Ho5 O12 Re2 [C2/m, no. 12] by DFT-r2SCAN → volume of the unit cell (38 atoms) 488.3 Å³
C34H28N4 [C2/m, no. 12] by r2SCAN+D3(BJ) → volume of the unit cell (132 atoms) 1277 Å³
Pt1 Si1 Ti1 [P-62m, no. 189] by DFT-r2SCAN → volume of the unit cell (Z = 3) 133.3 Å³
Li5 Na1 Sb2 [P3m1, no. 156] by BLYP+D3(BJ) → volume of the unit cell (8 atoms) 149.1 Å³
Ge1 Hg1 Sb2 [R3m, no. 160] by MACE-MPA-0 (machine-learned potential) → volume of the unit cell (hexagonal axes, 12 atoms) 400.4 Å³
Zr6FeTe2 [P-62m] by DFT-PBE → volume of the unit cell (9 atoms) 191.1 Å³
As2 B1 K2 Li1 [Pmmn, no. 59] by r2SCAN+rVV10 → volume of the unit cell 270.7 Å³, number of formula units Z 2
delafossite LaCuO2 by r2SCAN+rVV10 → volume of the unit cell (hexagonal axes) 215.0 Å³, number of atoms in the cell 12, volume per atom 17.92 Å³
O2 Si1 [C2, no. 5] by DFT-PBEsol → volume of the unit cell (Z = 8) 369.1 Å³
Mg2 O6 Sb1 Sc1 [R3, no. 146] by DFT-HSE06 → volume of the unit cell (hexagonal axes, 30 atoms) 328.8 Å³
Hf1 La1 O7 Sr1 Ta1 [Imma, no. 74] by DFT-r2SCAN → volume of the unit cell 615.1 Å³, number of atoms in the cell 44
LiCa2LuSe4 [Cmmm] by r2SCAN+rVV10 → volume of the unit cell 386.9 Å³, number of atoms in the cell 16, volume per atom 24.18 Å³
Al12 Fe7 [P-1, no. 2] by DFT-r2SCAN → volume of the unit cell (19 atoms) 256.5 Å³
B2 C1 Ti2 [P63/mmc, no. 194] by DFT-r2SCAN → volume of the unit cell (Z = 2) 91.90 Å³
Ag1 Nb2 [P4/nmm, no. 129] by DFT-PBEsol → volume of the unit cell (6 atoms) 103.9 Å³
Bi1 Nb1 Zr1 [Fmmm, no. 69] by DFT-r2SCAN → volume of the unit cell 539.8 Å³, number of atoms in the cell 24
As1 Ga2 N2 Sb1 [P3m1, no. 156] by DFT (LDA) → volume of the unit cell (6 atoms) 100.2 Å³
Ir2 Te3 [Pbcn, no. 60] by DFT-r2SCAN → volume of the unit cell (Z = 4) 449.8 Å³, volume per atom 22.49 Å³
Co1 Cu2 Ni1 [Cmmm, no. 65] by EAM (force field) → volume of the unit cell 91.07 Å³, number of formula units Z 2, volume per atom 11.38 Å³
Cr4CoRh [F-43m] by MS-B86bl → volume of the unit cell (24 atoms) 278.2 Å³
BaSn2P2 [P42mc] by r2SCAN+rVV10 → volume of the unit cell 594.4 Å³, number of formula units Z 4, volume per atom 29.72 Å³
B2 Mo3 [P4/mbm, no. 127] by DFT-r2SCAN → volume of the unit cell (Z = 2) 113.7 Å³, volume per atom 11.37 Å³
Mo2 Nb2 V3 [R-3m, no. 166] by MACE-MPA-0 (machine-learned potential) → volume of the unit cell (hexagonal axes) 325.1 Å³, number of formula units Z 3, volume per atom 15.48 Å³
O4 Sr1 Y2 [Cmcm, no. 63] by r2SCAN+U → volume of the unit cell 416.1 Å³, number of atoms in the cell 28